Calculated properties

| Compound | Space group | Functional | Remark | Energy of mixing from AuSb and AuIn in the P21/m structure [meV/atom] |
|---|---|---|---|---|
| In3Au4Sb | #8 | PBEsol | doubtful: the cell and its end members may not have kept one structure | 10.87 |